DFT results

amorphous Si79Ge21 oxide by r2SCAN+rVV10 (remark: a learned potential made the glass) → material density 2.509 g/cm3, E-modulus 59.198 GPa, ⟨CN_cation⟩ 4.012, average distance between bonded atoms 1.647 Å, ΔEf -2.700 eV atom⁻¹
trigonal Sn4Te10V in P-3m1, trigonal by rVV10 → D_calc 6.291 g/cm3, ⟨dNN⟩ 3.020 Å, unit-cell edge length a 4.280 Å, cell length c 29.98 Å, ⟨dNN⟩ (Te site, 3-fold coordination) 3.025 Å
Au2Hf2O5 in C2 by r²SCAN → D_calc 10.97 g/cm3, formation energy ΔEcp relative to the most competing phases 113 meV per atom, atomisation energy per atom 6.20 eV atom⁻¹
trigonal Hf4PtS6Se4 in P3m1, trigonal by r2SCAN+D3(BJ) → D_calc 6.894 g/cm3, ⟨dNN⟩ 2.545 Å, unit-cell edge length a 3.662 Å, cell length c 29.39 Å, ⟨dNN⟩ (Pt site, 6-fold coordination) 2.457 Å
amorphous 60In2O3·40HfO2 by r2SCAN+rVV10 (remark: a learned potential made the glass) → material density 7.560 g/cm3, E-modulus 107.046 GPa, ⟨CN_cation⟩ 5.741, average distance between bonded atoms 2.141 Å, ΔEf -2.316 eV atom⁻¹
monoclinic Co2O9Sr3W in C2/m, monoclinic by r2SCAN+U → D_calc 6.49 g/cm3
hexagonal Os3W in P6_3/mmc, hexagonal by r²SCAN → D_calc 21.69 g/cm3, formation energy ΔEcp relative to the most competing phases -4 meV per atom, atomisation energy per atom 8.07 eV atom⁻¹, density of states at the Fermi level 0.80 per eV per atom
tetragonal BeKN in I4/mmm, tetragonal by r²SCAN → D_calc 1.84 g/cm3, formation energy ΔEcp relative to the most competing phases 155 meV per atom, atomisation energy per atom 3.70 eV atom⁻¹
hexagonal AlPtU in P-62m, hexagonal by r²SCAN → D_calc 12.8 g/cm3
orthorhombic La2LuS10Zr4 in Cmcm, orthorhombic by r²SCAN → D_calc 5.23 g/cm3, formation energy ΔEcp relative to the most competing phases 83 meV per atom, atomisation energy per atom 5.85 eV atom⁻¹, density of states at the Fermi level 0.39 per eV per atom
Fe9Ga2Ge3Te8 in P-6m2 by r²SCAN → D_calc 6.36 g/cm3, formation energy ΔEcp relative to the most competing phases 32 meV per atom, atomisation energy per atom 3.66 eV atom⁻¹, density of states at the Fermi level 0.36 per eV per atom
monoclinic AgInMgSi in Cm, monoclinic by PBEsol → D_calc 5.630 g/cm3, ⟨dNN⟩ 2.714 Å, unit-cell edge length a 7.245 Å, unit-cell edge length b 4.746 Å, cell length c 5.223 Å, β (conventional cell) 115.4 degrees
tetragonal Al2Ca3O6 in I4/mmm, tetragonal by r²SCAN → D_calc 3.56 g/cm3, formation energy ΔEcp relative to the most competing phases 42 meV per atom, atomisation energy per atom 6.02 eV atom⁻¹; vs lab value: Al2Ca3O6 (cubic, Pa-3): density 3 g/cm³ (theoretical)
a-Si0.52Al0.48O1.324N0.291 by r2SCAN+rVV10 (remark: a learned potential made the glass) → material density 2.733 g/cm3, E-modulus 121.936 GPa, ⟨CN_cation⟩ 4.197, average distance between bonded atoms 1.738 Å, ΔEf -2.658 eV atom⁻¹
triclinic F3Mo5O12 in P1, triclinic by r2SCAN+U → D_calc 4.23 g/cm3; vs lab value: MoO2.4F0.6 (alloy, ReO3 type, Pm-3m): density 4.22 g/cm³ (X-ray density)
tetragonal Hf3Pd in P4/mmm, tetragonal by r²SCAN → D_calc 13.37 g/cm3, ⟨dNN⟩ 2.925 Å, average distance from Hf to its 14 nearest neighbors 3.192 Å